W2MoN6 [No. 21] by PBEsol -> conventional cell volume (Z = 2) 373.3 Å³
Nb5S2 [No. 139] by rev-vdW-DF2 -> conventional cell volume 237.9 Å³, number of atoms in the cell 14
In2AlN3 [Cmc21] by PBE+D4 -> conventional cell volume 328.6 Å³, number of atoms in the cell 24
AlLiCl4 [No. 7] by r2SCAN+rVV10 -> conventional cell volume (12 atoms) 298.0 Å³
SrHOCl [No. 186] by r2SCAN -> conventional cell volume (Z = 2) 148.5 Å³
PtHf6Sb2 [No. 189] by r2SCAN -> conventional cell volume (Z = 1) 190.4 Å³, volume per atom 21.16 Å³
CdCN2 [No. 119] by TM -> conventional cell volume 134.1 Å³, number of formula units Z 2
Nb3SnO6 [No. 173] by r2SCAN -> conventional cell volume (Z = 2) 280.8 Å³
ZnCdSi2P4 [No. 82] by r2SCAN -> conventional cell volume 321.1 Å³, number of formula units Z 2
AgPt4Sr2Sb3 [No. 115] by r2SCAN -> conventional cell volume (Z = 1) 227.7 Å³
K2NiF4-type HfSr2O4 by HSE06 -> conventional cell volume (Z = 2) 211.8 Å³
InAl3P2Sb2 [No. 8] by PBEsol -> conventional cell volume 409.5 Å³, number of formula units Z 2
Mn3NaI8 [No. 166] by r2SCAN+U+rVV10 -> conventional cell volume (hexagonal axes) 1223 Å³, number of formula units Z 3, volume per atom 33.98 Å³
Pt9Co4Fe2Cr [No. 123] by r2SCAN -> conventional cell volume (Z = 1) 221.9 Å³
Li3TaO4 [P2/c] by HSE06 -> conventional cell volume (Z = 6) 447.4 Å³
ZnMgSiO4 [No. 24] by MACE-MPA-0+D3(BJ) (machine-learned potential) -> conventional cell volume (28 atoms) 321.7 Å³
Li2Mg2S3O12 [No. 60] by r2SCAN -> conventional cell volume (76 atoms) 905.2 Å³
HgSbP [R3m] by PBEsol -> conventional cell volume (hexagonal axes) 222.2 Å³, number of atoms in the cell 9
CaSr4O5 [No. 10] by r2SCAN -> conventional cell volume 343.6 Å³, number of formula units Z 2
CoSn [Pnma] by r2SCAN -> conventional cell volume (Z = 4) 135.7 Å³, volume per atom 16.96 Å³
CoNiSi4 [R-3m] by r2SCAN -> conventional cell volume (hexagonal axes) 227.6 Å³, number of atoms in the cell 18
Sn6AgPd [No. 2] by PBEsol -> conventional cell volume 191.1 Å³, number of atoms in the cell 8
CoIr [No. 187] by PBEsol -> conventional cell volume (Z = 1) 24.92 Å³
HP3-SiS2 by HSE06 -> conventional cell volume (Z = 4) 269.7 Å³
ZrTa2Nb2N5 [R-3m] by PBEsol -> conventional cell volume (hexagonal axes) 321.9 Å³, number of formula units Z 3, volume per atom 10.73 Å³
Y4Te3S4 [C2/m] by HSEsol -> conventional cell volume 590.7 Å³, number of formula units Z 2, volume per atom 26.85 Å³
Pd7V [No. 139] by PET-OMAD-S (machine-learned potential) -> conventional cell volume (Z = 2) 228.4 Å³
CuY2Mg [No. 99] by PBEsol -> conventional cell volume 93.36 Å³, number of formula units Z 1
Al3As2Sb [No. 71] by r2SCAN -> conventional cell volume 239.7 Å³, number of formula units Z 2
AlSc2GaN4 [P2/m] by PET-OMat-S (machine-learned potential) -> conventional cell volume 82.60 Å³, number of formula units Z 1
GaPd2MgSr [No. 119] by rVV10 -> conventional cell volume (Z = 2) 216.9 Å³
NbCr3S8 [No. 166] by r2SCAN -> conventional cell volume (hexagonal axes, Z = 3) 679.0 Å³